Q: What does r²SCAN+U give for MnTi4(PO4)6 [R-3]?
A: The isochoric specific heat at 298 K is 0.689 J/(g K).

Task: estimate the r2SCAN meta-GGA result for β-VO(PO4) [Pnma].
Answer: isochoric specific heat at 298 K 0.689 J/(g K)

Task: estimate the r2SCAN meta-GGA result for RbLuO2 (rubidium lutetium oxide) [R-3m].
Answer: isochoric specific heat at 298 K 0.296 J/(g K)

Task: estimate the r²SCAN+rVV10 result for Tm(OH)2Cl [P21/m].
Answer: isochoric specific heat at 298 K 0.412 J/(g K)

Q: What does r2SCAN meta-GGA give for LiBeP (lithium beryllium phosphide) [P4/nmm]?
A: The isochoric specific heat at 298 K is 1.27 J/(g K).

Task: estimate the r2SCAN meta-GGA result for CuLaSTe [P21/c].
Answer: isochoric specific heat at 298 K 0.263 J/(g K)

Q: What does r2SCAN meta-GGA give for B2Na2O7Y2 [P21/c]?
A: The isochoric specific heat at 298 K is 0.638 J/(g K).

Task: estimate the r2SCAN meta-GGA result for NNiOSc [P4/mmm].
Answer: isochoric specific heat at 298 K 0.589 J/(g K)

Q: What does r2SCAN meta-GGA give for KNaO5PrTa [P4/nmm]?
A: The isochoric specific heat at 298 K is 0.392 J/(g K).

Q: What does r2SCAN meta-GGA give for Ca5N6Si2 [C2/c]?
A: The isochoric specific heat at 298 K is 0.700 J/(g K).

Task: estimate the r²SCAN+U result for SmMnO3 [Pnma].
Answer: isochoric specific heat at 298 K 0.391 J/(g K)

Q: What does r2SCAN meta-GGA give for Tb3FeAlS7 (terbium iron aluminum sulfide) [P63]?
A: The isochoric specific heat at 298 K is 0.346 J/(g K).

Task: estimate the r²SCAN+U result for melilite-type Ge2MnO7Sr2.
Answer: isochoric specific heat at 298 K 0.477 J/(g K)

Q: What does r2SCAN meta-GGA give for SrMg2N2 (strontium magnesium nitride) [P-3m1]?
A: The isochoric specific heat at 298 K is 0.611 J/(g K).

Q: What does r2SCAN meta-GGA give for AsFO4Ti [C2/c]?
A: The isochoric specific heat at 298 K is 0.617 J/(g K).

Task: estimate the r2SCAN meta-GGA result for cesium hydroselenate [P21/c].
Answer: isochoric specific heat at 298 K 0.429 J/(g K)